| compound | symmetry | theory | remark | result | experimental value |
|---|---|---|---|---|---|
| Ba6AgP2 | P-31m, #162 | r2SCAN+rVV10 | - | D_calc 3.84 g/cm3 | - |
| NiAs-type MgSe | P63/mmc | r2SCAN | - | D_calc 4.17 g/cm3; energy above the convex hull of competing phases 24 meV atom⁻¹; energy of cohesion 3.57 eV atom⁻¹ | MgSe (halite type, Fm-3m): density 4.27 g/cm³; MgSe (phase not stated): cohesive energy 662 kJ/mol (heats of formation) |
| NbVS4 | Cmm2 | r2SCAN+rVV10 | elastically unstable | D_calc 3.96 g/cm3 | - |
| Fe3Mo2O9 | P21 | r2SCAN+U | - | D_calc 4.92 g/cm3; energy above the convex hull of competing phases 111 meV atom⁻¹ | - |
| a-S-Ge (39 at.% Ge, balance S) | - | r2SCAN+rVV10 | a learned potential made the glass | material density 3.064 g/cm3; tensile modulus 24.303 GPa; average number of nearest neighbors per atom 2.727; average bond length 2.263 Å; energy of formation -0.251 eV atom⁻¹ | - |
| TlW2O6F | C2, #5 | r2SCAN+rVV10 | - | D_calc 7.64 g/cm3; energy above the convex hull of competing phases 3 meV atom⁻¹; energy of cohesion 5.97 eV atom⁻¹ | - |
| ordered Ba0.25Sr0.75 | P4/mmm, #123 | r2SCAN | - | D_calc 2.88 g/cm3 | - |
| ordered Hf0.75Ti0.25O2 | I-42m, #121 | r2SCAN | - | D_calc 9.04 g/cm3; energy above the convex hull of competing phases 35 meV atom⁻¹; energy of cohesion 7.52 eV atom⁻¹ | - |
| Ca2PbO4 | Pbam, #55 | r2SCAN | - | D_calc 6.04 g/cm3; energy above the convex hull of competing phases -41 meV atom⁻¹; energy of cohesion 4.97 eV atom⁻¹ | - |
| amorphous silicon phosphorus lithium zirconium oxide (P/(Si+P+Li+Zr) = 0.15, Li/(Si+P+Li+Zr) = 0.09, Zr/(Si+P+Li+Zr) = 0.08) | - | r2SCAN+rVV10 | a learned potential made the glass | material density 2.508 g/cm3; tensile modulus 65.598 GPa; average number of nearest neighbors per cation 4.099; average bond length 1.685 Å; energy of formation -2.886 eV atom⁻¹ | - |
| Ca2MgAgCd2As4 | C2/m | r2SCAN | - | D_calc 5.22 g/cm3; energy above the convex hull of competing phases 48 meV atom⁻¹; energy of cohesion 2.98 eV atom⁻¹; DOS at E_F 0.30 per eV per atom | - |
| a-Sc2O3 | - | r2SCAN+rVV10 | a learned potential made the glass | volumetric mass density 3.82 g/cm3 | - |
| Ba6Si | P21/c, #14 | r2SCAN | - | D_calc 3.62 g/cm3; energy of cohesion 2.59 eV atom⁻¹; DOS at E_F 0.73 per eV per atom | - |
| LaMgNTe | P4/nmm, #129 | r2SCAN+rVV10 | - | D_calc 5.22 g/cm3; energy above the convex hull of competing phases 405 meV atom⁻¹; energy of cohesion 4.44 eV atom⁻¹; DOS at E_F 0.30 per eV per atom | - |
| Sc2Ti2O7 | C2/m, #12 | r2SCAN | - | D_calc 3.44 g/cm3; energy above the convex hull of competing phases 10 meV atom⁻¹; energy of cohesion 6.94 eV atom⁻¹ | - |
| Sc4BiAs2Te | Cmmm, #65 | r2SCAN | - | D_calc 5.904 g/cm3; mean nearest-neighbor separation 2.858 Å; length of lattice vector a 8.093 Å; cell length b 11.44 Å; unit cell dimension c 4.047 Å; average bond length from Bi to its 6 closest atoms 2.856 Å | - |